Computed values

compound; symmetry; functional; remark; result
monoclinic Al2TeS2; Cc, monoclinic; PBEsol; -; "cell volume V 478.3 Å³; number of atoms in the cell 20; volume per atom 23.92 Å³"
trigonal Al5BN6; P3m1, trigonal; LAK; -; conventional cell volume (Z = 1) 117.4 Å³
tetragonal GdGa2; P4_2/mmc, tetragonal; r2SCAN; -; "unit cell volume 255.4 Å³; number of atoms in the cell 12; volume per atom 21.28 Å³"
orthorhombic PtPdSi2; Pmn2_1, orthorhombic; PBEsol; -; unit cell volume (Z = 2) 118.8 Å³
trigonal ZrGeSi2O8; P3, trigonal; PBEsol; -; "cell volume 225.9 Å³; number of formula units Z 1"
orthorhombic KTlInF7; Amm2, orthorhombic; r2SCAN; -; unit-cell volume (Z = 2) 315.3 Å³
HfWO4; C2/m; r2SCAN; -; "volume of the unit cell 275.0 Å³; number of atoms in the cell 24"
orthorhombic Cu2GeTeS2; Cmc2_1, orthorhombic; r2SCAN; -; cell volume V (24 atoms) 500.2 Å³
rhombohedral Ta6Zr6PdPt3; R3, rhombohedral; MACE-MPA-0 (machine-learned potential); -; "volume of the conventional unit cell (hexagonal axes) 893.2 Å³; number of atoms in the cell 48; volume per atom 18.61 Å³"
tetragonal Ta8Ru3Zn; P4/mmm, tetragonal; PET-OMat-S (machine-learned potential); -; cell volume V (12 atoms) 202.0 Å³
triclinic YGaI2Cl2; P-1, triclinic; r2SCAN+rVV10; -; "conventional cell volume 419.6 Å³; number of formula units Z 2; volume per atom 34.97 Å³"
tetragonal Ba2ScNbO6; P4/mmm, tetragonal; PBE; -; "unit cell volume 143.2 Å³; number of atoms in the cell 10"
monoclinic Pd3Au8; C2/m, monoclinic; PET-MAD-S 1.6 (machine-learned potential); -; cell volume V (Z = 2) 374.2 Å³
rhombohedral Ag6MgF12; R-3, rhombohedral; r2SCAN; -; "cell volume V (hexagonal axes) 803.7 Å³; number of formula units Z 3"
rhombohedral MnAg; R-3m, rhombohedral; PET-OMat-S (machine-learned potential); not the ground state; unit cell volume (hexagonal axes, Z = 3) 99.66 Å³
Ba2TbSbO6; Fm-3m; r2SCAN; -; "cell volume (Z = 4) 605.2 Å³; volume per atom 15.13 Å³"
SiBiTe3; R-3; r2SCAN+D3(BJ)-ATM; -; conventional cell volume (hexagonal axes, 30 atoms) 1016 Å³
trigonal Hg2Zr8N7; P-3m1, trigonal; r2SCAN; -; "conventional cell volume 234.8 Å³; number of formula units Z 1"
tetragonal La2RuGa10; I4/mmm, tetragonal; PBEsol; -; "volume of the unit cell 495.1 Å³; number of atoms in the cell 26"
tetragonal LiNH2; -; PBE; -; "unit cell volume 262.4 Å³; number of atoms in the cell 32; volume per atom 8.200 Å³"
monoclinic Sr3Ca3GeO8; C2/m, monoclinic; r2SCAN; -; volume of the unit cell (Z = 2) 460.5 Å³
α-quartz GeO2; P3_221, trigonal; MACE-MPA-0 (machine-learned potential); -; "volume of the unit cell 129.3 Å³; number of atoms in the cell 9"
triclinic C6H8O2N2S; P-1, triclinic; r2SCAN+rVV10; -; unit cell volume (Z = 2) 360.2 Å³
Cd3HgS4; R3m; r2SCAN0; -; "cell volume V (hexagonal axes) 605.8 Å³; number of atoms in the cell 24"